Task: estimate the DFT (PBE) result for HfMn6Sn4Ge2 (P6/mmm).
Answer: unit cell volume (Z = 1) 209.2 Å³